r²SCAN gives ZrPtCu in I4mm (remark: metallic, and in good metals electrons carry most of the heat) a K/G of 2.74, a longitudinal sound velocity vL of 4.63 km/s, a S-wave velocity VS of 2.29 km/s, a Debye sound velocity vD of 2.57 km/s, a Debye temperature (ΘD) of 301 K and a minimum lattice thermal conductivity κ_min of 0.79 W m⁻¹ K⁻¹.
r2SCAN+rVV10 predicts that triclinic C₄H₁₂N₂O₁₃Sr₂ in P1̄, No. 2 has a K/G of 2.45, a longitudinal sound velocity vL of 3.66 km/s, a S-wave velocity VS of 1.88 km/s, a Debye sound velocity vD of 2.11 km/s, a Debye temperature (ΘD) of 287 K and a minimum lattice thermal conductivity κ_min of 0.86 W m⁻¹ K⁻¹.
r²SCAN predicts that tetragonal Ca₂Rh₄GeSb₃ in P4̄m2, No. 115 (remark: metallic, and in good metals electrons carry most of the heat) has a K/G of 3.30, a longitudinal sound velocity vL of 4.57 km/s, a S-wave velocity VS of 2.12 km/s, a Debye sound velocity vD of 2.39 km/s, a Debye temperature (ΘD) of 261 K and a minimum lattice thermal conductivity κ_min of 0.66 W m⁻¹ K⁻¹.
r²SCAN predicts that tetragonal CaSc₂Ru in P4/mmm, No. 123 (remark: metallic, and in good metals electrons carry most of the heat) has a K/G of 1.92, a longitudinal sound velocity vL of 4.96 km/s, a S-wave velocity VS of 2.75 km/s, a Debye sound velocity vD of 3.07 km/s, a Debye temperature (ΘD) of 316 K and a minimum lattice thermal conductivity κ_min of 0.70 W m⁻¹ K⁻¹.